At the r2SCAN+U level, Mg4MnO5 (space group C2/m) shows a vibrational entropy at 50 K of 2 J/(mol K), a vibrational entropy at 100 K of 19 J/(mol K), a vibrational entropy at 200 K of 86 J/(mol K), a vibrational entropy at 298 K of 153 J/(mol K), a vibrational entropy at 600 K of 304 J/(mol K) and a vibrational entropy at 1000 K of 426 J/(mol K).

At the r2SCAN level, the barium indium gallium fluoride BaInGaF6 (space group P3m1) shows a vibrational entropy at 50 K of 40.5 J/(mol K), a vibrational entropy at 100 K of 105.3 J/(mol K), a vibrational entropy at 200 K of 209.7 J/(mol K), a vibrational entropy at 298 K of 285.3 J/(mol K), a vibrational entropy at 600 K of 432.0 J/(mol K) and a vibrational entropy at 1000 K of 544.5 J/(mol K).

At the r2SCAN+U level, MnFeSi2O6 (space group C2/c) shows a vibrational entropy at 50 K of 10 J/(mol K), a vibrational entropy at 100 K of 40 J/(mol K), a vibrational entropy at 200 K of 108 J/(mol K), a vibrational entropy at 298 K of 168 J/(mol K), a vibrational entropy at 600 K of 305 J/(mol K) and a vibrational entropy at 1000 K of 423 J/(mol K).

At the r2SCAN level, Cu2InGaSe4 (space group I-4) shows a vibrational entropy at 50 K of 44.0 J/(mol K), a vibrational entropy at 100 K of 116.8 J/(mol K), a vibrational entropy at 200 K of 228.8 J/(mol K), a vibrational entropy at 298 K of 303.2 J/(mol K), a vibrational entropy at 600 K of 439.2 J/(mol K) and a vibrational entropy at 1000 K of 540.0 J/(mol K).